{"formula": "KAgC2N2", "sg": "R-3m", "xc": "PET-OMAD-S (machine-learned potential)", "unit cell volume (hexagonal axes) [Å³]": 424.1, "number of atoms in the cell": 18, "volume per atom [Å³]": 23.56}
{"formula": "In4PAs3", "sg": "Pmm2", "xc": "PET-OMAD-S (machine-learned potential)", "unit cell volume [Å³]": 220.1, "number of atoms in the cell": 8, "volume per atom [Å³]": 27.51}
{"formula": "V4InAlC2", "sg": "P-6m2", "xc": "r2SCAN", "unit cell volume [Å³]": 100.5, "number of formula units Z": 1}
{"formula": "RhPb", "sg": "P63/mmc", "xc": "r2SCAN", "unit cell volume (4 atoms) [Å³]": 82.48, "volume per atom [Å³]": 20.62}